With DFT (r2SCAN), we obtain for Ba2IrO4 (space group I4/mmm) a zz component of the Ba electric-field-gradient tensor in its principal axis system of -0.43 ×10²¹ V/m², a barium electric field gradient (EFG) asymmetry parameter of 0.00, a magnitude of e²qQ/h at the Ba site of 2.45 MHz and a highest nuclear quadrupole resonance frequency of barium of 1.22 MHz.